DFT results

Task: estimate the r²SCAN+rVV10 result for monoclinic AlRhCl6 [No. 5].
Answer: formation energy per atom -1.41 eV per atom

Task: estimate the Boltzmann equation in r²SCAN+U result for orthorhombic CdMnSnO4 [No. 74].
Answer: off-diagonal share of the phonon thermal conductivity at 300 K in an r2SCAN+U BTE calculation 3.00 % and r2SCAN+U BTE mode-averaged phonon linewidth normalized by frequency at 300 K 1.90 %

Task: estimate the DFT (r2SCAN) result for rhombohedral LaScS2 [No. 166].
Answer: elastic modulus c11 151 GPa, elastic modulus c12 41.7 GPa, elastic modulus c13 80.0 GPa, elastic modulus c33 132 GPa, elastic modulus c44 74.2 GPa and elastic modulus c14 28.5 GPa

Q: What does r²SCAN+rVV10 give for triclinic K4ZrS4 [No. 2]?
A: The ΔE_hull is 0.0 meV/atom, the crystal binding energy relative to isolated atoms is 4.05 eV per atom and the theoretical density is 2.18 g/cc.